DFT results

Task: estimate the DFT-r2SCAN result for NiCu2Sn4 (C2/m, No. 12).
Answer: EFG V_zz (Ni) 0.80 ×10²¹ V/m², EFG asymmetry parameter η at the Ni site 0.76, Ni quadrupolar coupling magnitude 3.12 MHz, frequency of the uppermost Ni NQR line 1.70 MHz, EFG V_zz (Cu) 1.14 ×10²¹ V/m² and EFG asymmetry parameter η at the Cu site 0.24

Q: What does r2SCAN+rVV10 give for C18H16CoN14O2 (P-1)?
A: The EFG V_zz (Co) is -12.6 ×10²¹ V/m², the EFG asymmetry parameter η at the Co site is 0.93, the Co quadrupolar coupling magnitude is 128 MHz, the frequency of the uppermost Co NQR line is 24.8 MHz, the EFG V_zz (O) is -13.8 ×10²¹ V/m² and the EFG asymmetry parameter η at the O site is 0.74.

Task: estimate the r2SCAN+rVV10 result for BaCaCdBi2 (Cmc21).
Answer: EFG V_zz (Ba) -2.03 ×10²¹ V/m², EFG asymmetry parameter η at the Ba site 0.99, Ba quadrupolar coupling magnitude 11.6 MHz, frequency of the uppermost Ba NQR line 6.68 MHz, EFG V_zz (Ca) 1.04 ×10²¹ V/m² and EFG asymmetry parameter η at the Ca site 0.09

Q: What does DFT-r2SCAN give for MgCuAs2 (Fmmm, No. 69)?
A: The EFG V_zz (Mg) is 0.28 ×10²¹ V/m², the EFG asymmetry parameter η at the Mg site is 0.84, the Mg quadrupolar coupling magnitude is 1.35 MHz, the frequency of the uppermost Mg NQR line is 0.367 MHz, the EFG V_zz (Cu) is -1.18 ×10²¹ V/m² and the EFG asymmetry parameter η at the Cu site is 0.87.

Task: estimate the r2SCAN+rVV10 result for BaZr3Se6 (P2_1/m, No. 11).
Answer: EFG V_zz (Ba) 11.4 ×10²¹ V/m², EFG asymmetry parameter η at the Ba site 0.97, Ba quadrupolar coupling magnitude 65.1 MHz and frequency of the uppermost Ba NQR line 37.3 MHz

Q: What does r2SCAN+rVV10 give for NaCd2GaTe4 (I-42m, No. 121)?
A: The EFG V_zz (Ga) is 0.158 ×10²¹ V/m², the EFG asymmetry parameter η at the Ga site is 0.00, the Ga quadrupolar coupling magnitude is 0.653 MHz, the frequency of the uppermost Ga NQR line is 0.326 MHz, the EFG V_zz (Te) is -31.4 ×10²¹ V/m² and the EFG asymmetry parameter η at the Te site is 0.58.

Task: estimate the r2SCAN+U result for BaZnMn2F8 (P2/m, No. 10).
Answer: EFG V_zz (Ba) 13.3 ×10²¹ V/m², EFG asymmetry parameter η at the Ba site 0.58, Ba quadrupolar coupling magnitude 75.7 MHz, frequency of the uppermost Ba NQR line 39.9 MHz, EFG V_zz (Zn) 3.39 ×10²¹ V/m² and EFG asymmetry parameter η at the Zn site 0.58

Task: estimate the DFT-r2SCAN result for Ba(N3)Br (P2_1/m, No. 11).
Answer: EFG V_zz (Ba) 0.69 ×10²¹ V/m², EFG asymmetry parameter η at the Ba site 0.03, Ba quadrupolar coupling magnitude 3.94 MHz, frequency of the uppermost Ba NQR line 1.97 MHz, EFG V_zz (Br) 4.30 ×10²¹ V/m² and EFG asymmetry parameter η at the Br site 0.48

Task: estimate the r2SCAN+rVV10 result for titanium nitride fluoride (Pmmn, No. 59).
Answer: EFG V_zz (Ti) 4.18 ×10²¹ V/m², EFG asymmetry parameter η at the Ti site 0.66, Ti quadrupolar coupling magnitude 25.0 MHz, frequency of the uppermost Ti NQR line 5.11 MHz, EFG V_zz (N) -0.40 ×10²¹ V/m² and EFG asymmetry parameter η at the N site 0.13

Q: What does r2SCAN+U give for FrBa2Co2F9 (R3m, No. 160)?
A: The EFG V_zz (Fr) is 10.4 ×10²¹ V/m² and the EFG asymmetry parameter η at the Fr site is 0.00.

Task: estimate the DFT-r2SCAN result for Pd4Pt5Al4 (I4/m, No. 87).
Answer: EFG V_zz (Pd) 2.92 ×10²¹ V/m², EFG asymmetry parameter η at the Pd site 0.50, Pd quadrupolar coupling magnitude 46.6 MHz, frequency of the uppermost Pd NQR line 13.4 MHz, EFG V_zz (Al) 1.32 ×10²¹ V/m² and EFG asymmetry parameter η at the Al site 0.40

Task: estimate the DFT-r2SCAN result for Sc5RuAg4 (P4/mmm).
Answer: EFG V_zz (Ru) 4.48 ×10²¹ V/m², EFG asymmetry parameter η at the Ru site 0.00, Ru quadrupolar coupling magnitude 49.8 MHz and frequency of the uppermost Ru NQR line 15.0 MHz

Task: estimate the DFT-r2SCAN result for Li2GeWO6 (R3).
Answer: EFG V_zz (Ge) 4.83 ×10²¹ V/m², EFG asymmetry parameter η at the Ge site 0.00, Ge quadrupolar coupling magnitude 22.9 MHz, frequency of the uppermost Ge NQR line 3.82 MHz, EFG V_zz (W) 21.8 ×10²¹ V/m² and EFG asymmetry parameter η at the W site 0.00

Q: What does DFT-r2SCAN give for Ti3CrIr2 (P4/mmm, No. 123)?
A: The EFG V_zz (Cr) is 5.24 ×10²¹ V/m², the EFG asymmetry parameter η at the Cr site is 0.00, the Cr quadrupolar coupling magnitude is 19.0 MHz and the frequency of the uppermost Cr NQR line is 9.50 MHz.

Task: estimate the DFT-r2SCAN result for BaLa2Ta2N6 (I4/mmm, No. 139).
Answer: EFG V_zz (Ba) -15.4 ×10²¹ V/m², EFG asymmetry parameter η at the Ba site 0.00, Ba quadrupolar coupling magnitude 87.6 MHz, frequency of the uppermost Ba NQR line 43.8 MHz, EFG V_zz (La) -15.1 ×10²¹ V/m² and EFG asymmetry parameter η at the La site 0.00

Q: What does r2SCAN+rVV10 give for (NH4)2CdNi(SCN)6 (P2_1/c, No. 14)?
A: The EFG V_zz (Cd) is 1.49 ×10²¹ V/m², the EFG asymmetry parameter η at the Cd site is 0.71, the EFG V_zz (Ni) is 1.07 ×10²¹ V/m², the EFG asymmetry parameter η at the Ni site is 0.73, the Ni quadrupolar coupling magnitude is 4.17 MHz and the frequency of the uppermost Ni NQR line is 2.26 MHz.

Q: What does DFT-r2SCAN give for AgBiSn2S4 (P2/m, No. 10)?
A: The EFG V_zz (Ag) is 0.51 ×10²¹ V/m², the EFG asymmetry parameter η at the Ag site is 0.89, the EFG V_zz (Bi) is -10.8 ×10²¹ V/m², the EFG asymmetry parameter η at the Bi site is 0.21, the Bi quadrupolar coupling magnitude is 111 MHz and the frequency of the uppermost Bi NQR line is 18.4 MHz.

Task: estimate the r2SCAN+rVV10 result for SrTb2Se4 (Pnma, No. 62).
Answer: EFG V_zz (Sr) 0.45 ×10²¹ V/m², EFG asymmetry parameter η at the Sr site 0.66, Sr quadrupolar coupling magnitude 3.34 MHz and frequency of the uppermost Sr NQR line 0.537 MHz

Task: estimate the DFT-r2SCAN result for SrRhIrB2 (I-4m2).
Answer: EFG V_zz (B) 1.23 ×10²¹ V/m², EFG asymmetry parameter η at the B site 0.37, B quadrupolar coupling magnitude 1.21 MHz and frequency of the uppermost B NQR line 0.617 MHz

Task: estimate the DFT-r2SCAN result for Mg3IrPd2In3 (P-62m, No. 189).
Answer: EFG V_zz (Mg) 0.41 ×10²¹ V/m², EFG asymmetry parameter η at the Mg site 0.61, Mg quadrupolar coupling magnitude 1.99 MHz, frequency of the uppermost Mg NQR line 0.562 MHz, EFG V_zz (In) -12.5 ×10²¹ V/m² and EFG asymmetry parameter η at the In site 0.29

Q: What does DFT-r2SCAN give for Sm3TlC (Pm-3m)?
A: The EFG V_zz (Tl) is 0.00 ×10²¹ V/m² and the EFG V_zz (C) is 0.00 ×10²¹ V/m².

Task: estimate the DFT-r2SCAN result for La8Sn5Sb (I-4, No. 82).
Answer: EFG V_zz (Sb) 7.71 ×10²¹ V/m², EFG asymmetry parameter η at the Sb site 0.00, Sb quadrupolar coupling magnitude 101 MHz and frequency of the uppermost Sb NQR line 30.4 MHz

Task: estimate the DFT-r2SCAN result for MnGa5 (I4/mcm, No. 140).
Answer: EFG V_zz (Mn) -2.21 ×10²¹ V/m², EFG asymmetry parameter η at the Mn site 0.00, Mn quadrupolar coupling magnitude 17.6 MHz and frequency of the uppermost Mn NQR line 5.29 MHz

Task: estimate the r2SCAN+rVV10 result for KAuPSe2S (C2/m, No. 12).
Answer: EFG V_zz (Se) 40.9 ×10²¹ V/m², EFG asymmetry parameter η at the Se site 0.94, EFG V_zz (S) 19.2 ×10²¹ V/m², EFG asymmetry parameter η at the S site 0.10, S quadrupolar coupling magnitude 32.1 MHz and frequency of the uppermost S NQR line 16.1 MHz